Task: estimate the DFT (PBEsol) result for BaNiF6 in R-3m, no. 166 (+4.5% (0001) biaxial strain, out-of-plane dimension fixed).
Answer: average in-plane stress (tensile positive) 3.497 GPa

Task: estimate the r2SCAN meta-GGA result for ordered Ta0.1Nb0.9 in P4/mmm, no. 123 (+2% (001) biaxial strain, out-of-plane dimension fixed).
Answer: average in-plane stress (tensile positive) 7.019 GPa